{"formula": "ordered SnS0.5Se0.5Te", "sg": "P3m1", "xc": "r²SCAN+rVV10", "density of states within about 0.2 eV of the Fermi energy [states/eV per atom]": 0.190}